DFT results

| Crystal | Space group | Method | Intrinsic thermopower at 900 K [μV/K] |
|---|---|---|---|
| LaSeF | P-6m2 | r2SCAN+SOC | -412 |